DFT results

BaTi$_8$O$_{16}$ [C2/c] was studied in r2SCAN+U, where its m*$_h$,b equals 28 mₑ.
Na2SrCu3Sb3 [P63/mcm] was studied in r2SCAN+rVV10, where its bulk modulus K equals 44 GPa.
Within DFT-r2SCAN, YAl$_2$Sn$_2$ [Cmcm] is found to have a ρλ along the worst axis of 19.2 ×10⁻¹⁶ Ω m².
YbHCl [P4/nmm] was studied in DFT-r2SCAN, where its ω$_{max}$ equals 1104 cm⁻¹, its highest longitudinal-optic mode frequency at the Brillouin zone centre equals 1101 cm⁻¹, its phonon band center equals 412 cm⁻¹, its Θ$_D$ from the first moment of the phonon DOS equals 790 K, its width of the largest phonon bandgap equals 641 cm⁻¹ and its zero-point vibrational energy equals 76.6 meV per atom.
Ba$_2$PuTaO$_6$ [C2/m] was studied in r2SCAN+U, where its magnetic moment equals 0.00 μB per atom.
C$_6$H$_{20}$I$_4$N$_2$O$_2$Pb [P2$_1$/c] was studied in r2SCAN shifted to the HSE06 gap with spin–orbit coupling, where its calculated blueshift of the absorption onset from the bandgap equals 0.00 eV, its direct absorption edge (α = 10 μm⁻¹) equals 2.59 eV, its optical absorption coefficient for vertical transitions at a wavelength of 589 nm equals 3.8 per μm and its photovoltaic efficiency limit of a 0.5 μm film from direct optical transitions equals 27.0 %.
Within DFT-r2SCAN, ScRh2Si3 [I4/mmm] is found to have a C$_{11}$ of 235 GPa, a C$_{12}$ of 99.7 GPa, a C$_{13}$ of 127 GPa, a C$_{33}$ of 302 GPa, a C$_{44}$ of 56.0 GPa and a C$_{66}$ of 74.3 GPa.
Within DFT-r2SCAN, YScPt$_2$ [Amm2] is found to have a density of states at the Fermi level with spin-orbit coupling of 0.69 per eV per atom and an atomisation energy per atom including spin-orbit effects of 5.85 eV per atom.
Y$_2$Ru$_2$Ir$_3$B$_4$ [Fmmm] was studied in DFT-r2SCAN, where its ρλ along the worst axis equals 19.8 ×10⁻¹⁶ Ω m².
Within r2SCAN+rVV10, Te substituting for Br in a sheet of ScBr3 (1 in 24) is found to have a total magnetization of the cell of 1 μB and a max. atomic spin moment m$_s$ of 0.594 μB.
Cu$_3$Al [P4/mmm] was studied in DFT-r2SCAN, where its interband part of Im ε(ω) at a photon energy of 0.5 eV equals 19, its interband part of Im ε(ω) at a photon energy of 0.75 eV equals 3.7, its interband part of Im ε(ω) at a photon energy of 1 eV equals 1.6, its interband part of Im ε(ω) at a photon energy of 1.25 eV equals 1.0, its interband part of Im ε(ω) at a photon energy of 1.5 eV equals 0.78 and its interband part of Im ε(ω) at a photon energy of 2 eV equals 0.84.
Within DFT-r2SCAN, Na$_3$In$_3$IrO$_8$ [R$\bar{3}$m] is found to have an energy above the convex hull of 36 meV per atom, a crystal binding energy relative to isolated atoms of 4.34 eV per atom, a ρ$_{calc}$ of 6.27 g/cm³ and a formation energy E$_f$ calculated with spin–orbit coupling (SOC) of -1.667 eV per atom.
full-Heusler Co$_2$FeAl (-1.5% uniaxial strain parallel to [111]) was studied in DFT-r2SCAN, where its volume per atom equals 11.2 Å^3/atom.
C$_8$H$_{18}$O$_{12}$U [P$\bar{1}$] was studied in r2SCAN+rVV10, where its bulk modulus divided by modulus of rigidity equals 1.90, its longitudinal elastic wave velocity (v$_l$) equals 3.37 km/s, its S-wave velocity V$_S$ equals 1.87 km/s, its average acoustic velocity equals 2.09 km/s, its Debye temp. equals 296 K and its minimum lattice thermal conductivity κ$_{min}$ equals 0.90 W/m-K.
YNiGe$_3$ [Cmmm] was studied in DFT-r2SCAN, where its spectral reflectance R(λ) at 450 nm equals 50 %, its spectral reflectance R(λ) at 550 nm equals 54 %, its spectral reflectance R(λ) at 633 nm equals 56 % and its spectral reflectance R(λ) at 650 nm equals 57 %.
Li$_2$PbCl$_4$ [I$\bar{4}$2d] was studied in DFT-HSE06, where its calculated minimum vertical gap between the valence and conduction bands equals 4.91 eV, its calculated E$_g$^SOC equals 3.86 eV and its calculated E$_g$^dir (with SOC) equals 4.28 eV.
amorphous Ge36Se64 was studied in DFT-r2SCAN (remark: a learned potential made the glass), where its low-frequency dielectric constant equals 9.200.
Within DFT-r2SCAN, F on O's site next to Ga on Hf's site in HfZrO4 [Pc] (an ordered alloy) (remark: the host may rearrange around F_O–Ga_Hf(-2)) is found to have a complex binding energy (positive = bound) for (F$_{O}$-Ga$_{Hf}$)′′ formed from F$_{O}$′ + Ga$_{Hf}$′ of 1.02 eV.
Within r2SCAN+rVV10, SO$_2$ClF [Pca2$_1$] is found to have a volume per atom of 17.5 Å^3/atom.
Ca3HfZr2N6 [C2/m] was studied in DFT-r2SCAN, where its C$_{11}$ equals 341 GPa, its C$_{12}$ equals 77.1 GPa, its C$_{13}$ equals 103 GPa, its C$_{22}$ equals 386 GPa, its C$_{23}$ equals 84.4 GPa and its C$_{33}$ equals 341 GPa.
Within DFT-r2SCAN, LaIrSi$_2$ [Cmcm] is found to have a density of states at the Fermi level with spin-orbit coupling of 0.47 per eV per atom and an atomisation energy per atom including spin-orbit effects of 5.89 eV per atom.
Within DFT-r2SCAN, CdBeSe$_2$ [Cm] (for T = 300 K) is found to have a κ$_L$ of 6.6 W/m-K, an isotope-pure lattice thermal conductivity (LTC) of 6.8 W/m-K, a phonon thermal conductivity for a grain size of 100 nm of 3.2 W/m-K, a lattice thermal diffusivity of 4.0 mm²/s, a constant-volume heat capacity of 1.66 MJ/(m³ K) and a heat-capacity-weighted anharmonic phonon linewidth as a percentage of frequency of 1.1.
K$_3$BaCe$_2$O$_6$ [C2/m] was studied in DFT-HSE06, where its calculated E$_g$ equals 0.61 eV.
LaNiSn [P4/nmm] was studied in optB88-vdW, where its volume per atom equals 23.2 Å^3/atom.